PbAt2 (P63mc)
functional: LDA+SOC
hole conductivity effective mass (directional harmonic mean): 0.142 m_e

AuAlSe2 (C2/c)
functional: PBEsol
hole conductivity effective mass (directional harmonic mean): 0.423 m_e
VRH shear modulus G: 26.64 GPa
Hill Young's modulus E<sub>H</sub>: 70.36 GPa
maximum phonon frequency at Γ (simulation cell): 368.1 1/cm
VRH Poisson's ratio: 0.320
longitudinal wave speed c<sub>L</sub> in a polycrystal: 3.721 km/s

C<sub>6</sub>H<sub>6</sub>BFO<sub>2</sub> (P2<sub>1</sub>/c)
functional: HSE06+D3
remark: doubtful: two programs disagree under rVV10
hole conductivity effective mass (directional harmonic mean): 3.419 m_e

Li<sub>3</sub>LuSc<sub>2</sub>Te<sub>6</sub> (P-31m)
functional: rMS-RPBEl
hole conductivity effective mass (directional harmonic mean): 0.299 m_e
LiLuTe<sub>2</sub>–LiScTe<sub>2</sub> mixing energy (P-3m1 endmembers as reference): 1.985 meV per atom

Cs<sub>2</sub>Sn<sub>2</sub>BrCl<sub>5</sub> (Cm)
functional: PBEsol
hole conductivity effective mass (directional harmonic mean): 0.681 m_e

MgGeS3 (Pnma)
functional: SG4
hole conductivity effective mass (directional harmonic mean): 0.348 m_e
median photon energy of the optical transitions: 2.650 eV

In<sub>5</sub>Ga<sub>2</sub>As<sub>7</sub> (I-4m2)
functional: AK13
hole conductivity effective mass (directional harmonic mean): 0.123 m_e

CdSnBr<sub>6</sub> (P-3)
functional: r²SCAN
remark: doubtful
hole conductivity effective mass (directional harmonic mean): 3.211 m_e

Sr<sub>3</sub>CdSb<sub>2</sub>O<sub>9</sub> (P-3m1)
functional: r²SCAN
remark: doubtful
hole conductivity effective mass (directional harmonic mean): 0.880 m_e

LaPtSbO<sub>6</sub> (P312)
functional: PBEsol
remark: doubtful
hole conductivity effective mass (directional harmonic mean): 2.341 m_e

C<sub>5</sub>H<sub>6</sub>N<sub>4</sub>S (P2<sub>1</sub>)
functional: r2SCAN+D3(BJ)-ATM
hole conductivity effective mass (directional harmonic mean): 4.096 m_e

InAlGaP<sub>3</sub> (Cc)
functional: r²SCAN
hole conductivity effective mass (directional harmonic mean): 0.270 m_e
maximum phonon frequency at Γ (simulation cell): 435.9 1/cm
InAl<sub>2</sub>P<sub>3</sub>–InGa<sub>2</sub>P<sub>3</sub> mixing energy (Cc endmembers as reference): 1.844 meV per atom

Ba<sub>2</sub>P<sub>2</sub>O<sub>7</sub> (C2/m)
functional: BEEF-vdW
remark: doubtful
hole conductivity effective mass (directional harmonic mean): 3.163 m_e

Sr<sub>6</sub>TiO<sub>8</sub> (Fm-3m)
functional: PBEsol
remark: doubtful
hole conductivity effective mass (directional harmonic mean): 1.256 m_e

LuSbO<sub>3</sub> (R3m)
functional: PBEsol+D3(BJ)
hole conductivity effective mass (directional harmonic mean): 2.117 m_e
VRH shear modulus G: 29.79 GPa
Hill Young's modulus E<sub>H</sub>: 79.59 GPa
maximum phonon frequency at Γ (simulation cell): 718.8 1/cm
VRH Poisson's ratio: 0.336
longitudinal wave speed c<sub>L</sub> in a polycrystal: 4.109 km/s

Cs<sub>2</sub>KNaOAt<sub>2</sub> (Immm)
functional: HSE06
remark: doubtful
hole conductivity effective mass (directional harmonic mean): 3.642 m_e

YBiO<sub>4</sub> (C2/c)
functional: LDA
hole conductivity effective mass (directional harmonic mean): 2.867 m_e

V<sub>2</sub>MnBr<sub>6</sub> (C2/m), two-dimensional structure, 2 monolayers
functional: HSE06
remark: not the ground state; doubtful
hole conductivity effective mass (directional harmonic mean): 8.433 m_e

Zn<sub>2</sub>BiSbO<sub>6</sub> (R-3)
functional: r2SCAN+rVV10
hole conductivity effective mass (directional harmonic mean): 1.207 m_e

MgCdSnPbS<sub>4</sub> (I-4)
functional: LDA
hole conductivity effective mass (directional harmonic mean): 0.688 m_e

ZrAuGa (F-43m)
functional: PBEsol
remark: doubtful
hole conductivity effective mass (directional harmonic mean): 0.273 m_e

SrBe<sub>2</sub>PAs (I4mm)
functional: LDA (VWN)
hole conductivity effective mass (directional harmonic mean): 0.171 m_e

KRbNa<sub>2</sub>Cd<sub>2</sub>Te<sub>4</sub> (C222)
functional: r²SCAN
remark: doubtful
hole conductivity effective mass (directional harmonic mean): 0.638 m_e

C<sub>12</sub>H<sub>12</sub>N<sub>2</sub>Te<sub>2</sub> (P-1), pressurized to 8 GPa
functional: TASK
hole conductivity effective mass (directional harmonic mean): 0.750 m_e

Sr<sub>2</sub>SnO<sub>3</sub>F<sub>2</sub> (P4/nmm)
functional: PBEsol
hole conductivity effective mass (directional harmonic mean): 1.409 m_e
VRH shear modulus G: 27.55 GPa
Hill Young's modulus E<sub>H</sub>: 74.78 GPa
elastic stiffness constant C<sub>11</sub>: 147.5 GPa
elastic stiffness constant C<sub>12</sub>: 69.48 GPa

CrAlF<sub>6</sub> (Fm-3m), in the MoAlF<sub>6</sub> lattice
functional: PBEsol
remark: doubtful
hole conductivity effective mass (directional harmonic mean): 5.109 m_e

Sr<sub>2</sub>CdZnO<sub>2</sub>Se<sub>2</sub> (P3m1)
functional: r²SCAN
hole conductivity effective mass (directional harmonic mean): 0.484 m_e
VRH shear modulus G: 27.57 GPa
Hill Young's modulus E<sub>H</sub>: 71.69 GPa
elastic stiffness constant C<sub>11</sub>: 103.2 GPa
elastic stiffness constant C<sub>12</sub>: 47.63 GPa

Cd<sub>5</sub>MgSTe<sub>5</sub> (Pmm2)
functional: GLLB-SC
hole conductivity effective mass (directional harmonic mean): 0.286 m_e

C<sub>10</sub>H<sub>12</sub>As<sub>2</sub>O<sub>4</sub> (P-1)
functional: r2SCAN+D3(BJ)-ATM
remark: doubtful
hole conductivity effective mass (directional harmonic mean): 3.919 m_e

Sn<sub>2</sub>H<sub>4</sub>O<sub>2</sub>SSe (Pc)
functional: r2SCAN+rVV10
hole conductivity effective mass (directional harmonic mean): 1.308 m_e

AgHgPO4 (Pc)
functional: r²SCAN
remark: doubtful: two programs disagree under PBEsol
hole conductivity effective mass (directional harmonic mean): 3.144 m_e

RbTlO<sub>2</sub> (R-3m)
functional: optB88-vdW
remark: doubtful
hole conductivity effective mass (directional harmonic mean): 1.392 m_e